[r2SCAN] Cu3Au-type Mn3Ge (111) (remark: on the first side of (111), next to Mn): ΔE‡_diss(NH3*, r²SCAN) = 0.99 eV, DFT-r2SCAN reaction barrier for NH3 dissociation starting from the free molecule and clean surface = 0.28 eV, r²SCAN co-adsorption energy of adjacent NH3 fragments = -1.52 eV, transition-state energy ETS for dissociative adsorption of NH3 (r²SCAN) = 0.275 eV
[r2SCAN] tetragonal Bi1 Ca5 Sn2 (001) (No. 140) (remark: on (001), N next to Ca, H to Bi and Ca): ΔE‡_diss(NH3*, r²SCAN) = 0.92 eV, DFT-r2SCAN reaction barrier for NH3 dissociation starting from the free molecule and clean surface = 0.00 eV, transition-state energy ETS for dissociative adsorption of NH3 (r²SCAN) = 0.002 eV